First-principles data

Cu2MgO4Ti (C2/m), temperature: 300
functional: r²SCAN+U
largest principal value of the r2SCAN+U BTE lattice thermal conductivity tensor at room temperature: 12.62 W m-1 K-1
orientation-averaged κph at room temperature with all elements monoisotopic (Boltzmann transport, r2SCAN with a Hubbard U correction): 9.07 W m-1 K-1
four-phonon contribution to the total scattering rate of heat-carrying phonons at room temperature (BTE, r2SCAN+U): 22.5 %
MFP above which phonons contribute half of κL at room temperature from the Boltzmann transport equation with r²SCAN+U: 33.6 nm
lattice thermal conductivity along the a axis at room temperature from the Boltzmann transport equation with r2SCAN+U: 12.15 W m-1 K-1
b-axis κL at room temperature from the phonon BTE with r2SCAN+U: 8.19 W m-1 K-1

CaV2O6 (calcium metavanadate) (C2/m), temperature: 300
functional: r²SCAN+U
largest principal value of the r2SCAN+U BTE lattice thermal conductivity tensor at room temperature: 6.74 W m-1 K-1
orientation-averaged κph at room temperature with all elements monoisotopic (Boltzmann transport, r2SCAN with a Hubbard U correction): 3.97 W m-1 K-1
four-phonon contribution to the total scattering rate of heat-carrying phonons at room temperature (BTE, r2SCAN+U): 22.7 %
MFP above which phonons contribute half of κL at room temperature from the Boltzmann transport equation with r²SCAN+U: 6.5 nm
lattice thermal conductivity along the a axis at room temperature from the Boltzmann transport equation with r2SCAN+U: 2.03 W m-1 K-1
b-axis κL at room temperature from the phonon BTE with r2SCAN+U: 6.74 W m-1 K-1

Ca2MoO6Ta (P2_1/c), temperature: 300
functional: r²SCAN+U
remark: without scattering by spins
largest principal value of the r2SCAN+U BTE lattice thermal conductivity tensor at room temperature: 6.56 W m-1 K-1
orientation-averaged κph at room temperature with all elements monoisotopic (Boltzmann transport, r2SCAN with a Hubbard U correction): 6.34 W m-1 K-1
lattice thermal conductivity along the a axis at room temperature from the Boltzmann transport equation with r2SCAN+U: 6.27 W m-1 K-1
b-axis κL at room temperature from the phonon BTE with r2SCAN+U: 6.12 W m-1 K-1
κL along c at room temperature (r2SCAN+U, phonon BTE): 6.56 W m-1 K-1

O6Pt2Ti (P4_2/mnm), temperature: 300
functional: r²SCAN+U
largest principal value of the r2SCAN+U BTE lattice thermal conductivity tensor at room temperature: 36.20 W m-1 K-1
orientation-averaged κph at room temperature with all elements monoisotopic (Boltzmann transport, r2SCAN with a Hubbard U correction): 30.19 W m-1 K-1
four-phonon contribution to the total scattering rate of heat-carrying phonons at room temperature (BTE, r2SCAN+U): 3.7 %
MFP above which phonons contribute half of κL at room temperature from the Boltzmann transport equation with r²SCAN+U: 85.0 nm
lattice thermal conductivity along the a axis at room temperature from the Boltzmann transport equation with r2SCAN+U: 26.69 W m-1 K-1
b-axis κL at room temperature from the phonon BTE with r2SCAN+U: 26.69 W m-1 K-1